When La₂ZnSn [P4/mmm] is calculated with DFT (r2SCAN), the field gradient Vzz (La) is 6.55 ×10²¹ V/m², the field gradient's asymmetry (La) is 0.35, the quadrupole coupling size (La) is 32.6 MHz, the highest NQR line (La) is 6.91 MHz, the field gradient Vzz (Zn) is -2.74 ×10²¹ V/m² and the field gradient's asymmetry (Zn) is 0.00.